{"formula": "SrZn2As2", "sg": "P-3m1", "xc": "r²SCAN", "volume per atom [Å^3/atom]": 22.4}
{"formula": "tetragonal CrRu4Ti3", "sg": "#123", "xc": "GGA-PBEsol", "remark": "without LO-TO splitting", "highest phonon wavenumber at q = 0 (without LO–TO splitting) [1/cm]": 356}
{"formula": "Li15Al2N2", "sg": "P3m1", "case": "no spin", "xc": "r²SCAN", "volume per atom [Å^3/atom]": 18.8}
{"formula": "tetragonal AlKPo2", "sg": "#140", "xc": "r2SCAN+rVV10 shifted to the HSE06 gap", "n(0)": 2.70, "clamped-ion dielectric permittivity ε(∞)": 7.29, "refractive index n (λ = 589 nm)": 3.05, "long-wavelength birefringence": 0.270, "birefringence at a wavelength of 589 nm": 0.365, "direct optical absorption onset E_onset at 1 μm⁻¹ [eV]": 2.49}